{"compound": "Ba1 Ir1 O4 Sr1", "space_group": "I4mm", "method": "GGA-PBEsol", "cell volume V [Å³]": 200.6, "number of atoms in the cell": 14}
{"compound": "Ba1 O9 Sr2 Ti3", "space_group": "P-3m1", "method": "rigid-ion Morse (force field)", "cell volume [Å³]": 184.9, "number of formula units Z": 1, "volume per atom [Å³]": 12.33}
{"compound": "BaCuSF", "space_group": "P4/nmm", "method": "r²SCAN+D3", "cell volume V (8 atoms) [Å³]": 149.3, "volume per atom [Å³]": 18.66}
{"compound": "ZrSiO4", "space_group": "Pmc21", "method": "rigid-ion Morse (force field)", "unit cell volume [Å³]": 210.2, "number of atoms in the cell": 12}
{"compound": "Co1 Mn1", "space_group": "Pm-3m", "method": "optB86b-vdW", "volume of the conventional unit cell (Z = 1) [Å³]": 22.57, "volume per atom [Å³]": 11.28}
{"compound": "Cr2 Ge1 Se6 V1", "space_group": "R3", "method": "r2SCAN meta-GGA", "unit cell volume (hexagonal axes, 30 atoms) [Å³]": 623.4}
{"compound": "LaYRh2", "space_group": "P4/mmm", "method": "r2SCAN meta-GGA", "unit cell volume [Å³]": 85.60, "number of atoms in the cell": 4}
{"compound": "Ge1 Na1 O5 V1", "space_group": "P21/c", "method": "r²SCAN+rVV10", "unit cell volume [Å³]": 373.4, "number of formula units Z": 4}
{"compound": "Sc4RuCo", "space_group": "I422", "method": "optB88-vdW", "unit cell volume [Å³]": 228.0, "number of formula units Z": 2, "volume per atom [Å³]": 19.00}
{"compound": "Mg2 O3 Zn1", "space_group": "P-3m1", "method": "RPBE+D4", "volume of the conventional unit cell [Å³]": 57.74, "number of formula units Z": 1}
{"compound": "Al1 Si1 Te1", "space_group": "R-3m", "method": "r2SCAN meta-GGA", "conventional cell volume (hexagonal axes, Z = 6) [Å³]": 504.2}
{"compound": "Cu2 Li1 P1 Se4", "space_group": "I-42m", "method": "PET-MAD-S 1.6+D3(BJ) (machine-learned potential)", "cell volume [Å³]": 333.5, "number of atoms in the cell": 16}